First-principles data

r2SCAN gives Cd$_{2}$AgSc in Fm$\bar{3}$m a lowest optical phonon frequency at Γ (imaginary shown as negative) of 105.8 1/cm.

PBEsol predicts that GaTaHfC in P$\bar{3}$m1 (+0.5% isotropic strain within the (11$\bar{2}$0) plane) has a lowest optical phonon frequency at Γ (imaginary shown as negative) of 57.18 1/cm.

SevenNet-l3i5+D3(BJ) (machine-learned potential) predicts that ordered Zn$_{0.5}$Hg$_{0.5}$Se in P3m1 has a lowest optical phonon frequency at Γ (imaginary shown as negative) of 18.29 1/cm.

PBEsol predicts that Zn$_{3}$Pt$_{2}$Rh in P4/mmm has a lowest optical phonon frequency at Γ (imaginary shown as negative) of 82.83 1/cm.

r2SCAN gives CaMgMoO6Sr in F-43m, cubic a lowest optical phonon frequency at Γ (imaginary shown as negative) of -181.2 1/cm, a relative permittivity ε$_{r}$ (electronic contribution, averaged over directions) of 4.498, a mean long-wavelength refractive index of 2.121 and a birefringence (n$_{e}$ − n$_{o}$) of 0.000.

vdW-DF gives PoSe2 in C2/m a lowest optical phonon frequency at Γ (imaginary shown as negative) of 38.00 1/cm.

PBEsol gives ordered MgSe$_{0.25}$Te$_{0.75}$ in I$\bar{4}$2m a lowest optical phonon frequency at Γ (imaginary shown as negative) of 54.59 1/cm, a relative permittivity ε$_{r}$ (electronic contribution, averaged over directions) of 5.460, a mean long-wavelength refractive index of 2.337 and a birefringence (n$_{e}$ − n$_{o}$) of 0.004.

r2SCAN gives ZnSrSi in P6$_{3}$/mmc (keeping the BaZnSi lattice) a lowest optical phonon frequency at Γ (imaginary shown as negative) of 66.05 1/cm.

PBEsol predicts that Co2NiRu5 in I4/mmm has a lowest optical phonon frequency at Γ (imaginary shown as negative) of 130.1 1/cm.

PET-OMat-S (machine-learned potential) gives Nb4Co in I4/m (on the lattice of Nb4Rh) a lowest optical phonon frequency at Γ (imaginary shown as negative) of 114.0 1/cm.

HSE06 gives Mg$_{5}$CaP$_{4}$ in P$\bar{3}$m1 (biaxially strained by +2.4% in the (0001) plane, cell otherwise fixed) a lowest optical phonon frequency at Γ (imaginary shown as negative) of 80.21 1/cm.

PBEsol gives BeZnS2 in P-4m2 (+3% biaxial strain in the (001) plane) a lowest optical phonon frequency at Γ (imaginary shown as negative) of 147.2 1/cm.

PET-OMat-S (machine-learned potential) predicts that HfZr5Ga3N3 in Cm has a lowest optical phonon frequency at Γ (imaginary shown as negative) of 58.24 1/cm.

PBEsol gives Ta2NbMo3 in R-3m a lowest optical phonon frequency at Γ (imaginary shown as negative) of 120.0 1/cm, a 300 K lattice-scattering resistivity in the basal plane of 32.14 μΩ-cm, a phonon-limited resistivity along the c axis at 300 K of 40.56 μΩ-cm, an electron-phonon interaction constant lambda of 0.537 and a 300 K electron mean free path of 3.990 nm.

r2SCAN+D3(BJ) gives MoTaSSe$_{3}$ in P3m1 a lowest optical phonon frequency at Γ (imaginary shown as negative) of 21.74 1/cm.

PBEsol predicts that Pt$_{3}$HfB in Pm$\bar{3}$m has a lowest optical phonon frequency at Γ (imaginary shown as negative) of -112.3 1/cm.

PBEsol+D3(BJ) gives K2CdSnBi2 in P3m1 a lowest optical phonon frequency at Γ (imaginary shown as negative) of 22.12 1/cm.

LDA gives SnSeTe in P$\bar{3}$m1 (+1.5% isotropic strain within the (0001) plane) (remark: doubtful: it relaxed to a cell whose proportions differ from the given one's by over 8%) a lowest optical phonon frequency at Γ (imaginary shown as negative) of 37.35 1/cm.

r2SCAN predicts that ordered Sn$_{0.5}$Si$_{0.5}$P in I$\bar{4}$2d has a lowest optical phonon frequency at Γ (imaginary shown as negative) of 60.37 1/cm.

r2SCAN+D3(BJ) gives SbSBr (antimony sulfide bromide) in C2/m (pressurized to 8 GPa) a lowest optical phonon frequency at Γ (imaginary shown as negative) of 63.30 1/cm.

r2SCAN gives V$_{2}$ZrC$_{2}$ in Immm a lowest optical phonon frequency at Γ (imaginary shown as negative) of 189.1 1/cm.

rVV10 gives ReSSe in P3m1 a lowest optical phonon frequency at Γ (imaginary shown as negative) of 14.95 1/cm.

PBEsol gives Ga$_{3}$In$_{2}$As$_{4}$Sb in I$\bar{4}$m2 a lowest optical phonon frequency at Γ (imaginary shown as negative) of 31.46 1/cm, a directionally averaged lattice thermal conductivity κ$_{L}$ at 300 K of 7.783 W m⁻¹ K⁻¹, a κ$_{lat}$ ⊥ c at 300 K of 9.419 W m⁻¹ K⁻¹ and an isotropic average of the lattice thermal conductivity tensor at 300 K in the absence of isotopic disorder of 7.840 W m⁻¹ K⁻¹.

PET-OMat-S (machine-learned potential) gives SnRu$_{8}$ in I4/mmm a lowest optical phonon frequency at Γ (imaginary shown as negative) of 111.6 1/cm.

LDA gives AuAgCl6 in R-3 (-1% biaxial strain in the (0001) plane) a lowest optical phonon frequency at Γ (imaginary shown as negative) of 52.72 1/cm.

PET-OMat-S (machine-learned potential) predicts that CuIr$_{3}$N in Pm$\bar{3}$m has a lowest optical phonon frequency at Γ (imaginary shown as negative) of -117.2 1/cm.

SevenNet-l3i5 (machine-learned potential) gives Zr$_{3}$HfCN$_{3}$ in P3m1 a lowest optical phonon frequency at Γ (imaginary shown as negative) of 91.69 1/cm.

PBEsol gives Al$_{3}$InP$_{2}$Sb$_{2}$ in R3m (+1.5% isotropic strain within the (0001) plane) a lowest optical phonon frequency at Γ (imaginary shown as negative) of 40.71 1/cm.

HSE06 gives Cu$_{3}$GeN in Pm$\bar{3}$m a lowest optical phonon frequency at Γ (imaginary shown as negative) of -33.48 1/cm.

r2SCAN predicts that CdAg$_{2}$SiSe$_{2}$Te$_{2}$ in C2 has a lowest optical phonon frequency at Γ (imaginary shown as negative) of 28.84 1/cm.

r2SCAN predicts that Ag$_{2}$Au in C2/m (biaxially strained by -2.25% in the (001) plane, cell otherwise fixed) has a lowest optical phonon frequency at Γ (imaginary shown as negative) of 51.74 1/cm.

PET-OMAD-S (machine-learned potential) predicts that CaPt3Ga4 in P4/mmm has a lowest optical phonon frequency at Γ (imaginary shown as negative) of 53.74 1/cm.